Simulation summary

DFT-r2SCAN predicts that LuCoNiAs2 (P4/nmm) has a cell volume V (10 atoms) of 152.1 Å³ and a volume per atom of 15.21 Å³.

rev-vdW-DF2 predicts that monoclinic SrPb(TeO3)2 (Pm, no. 6) has a cell volume V of 168.2 Å³, a number of atoms in the cell of 10 and a volume per atom of 16.82 Å³.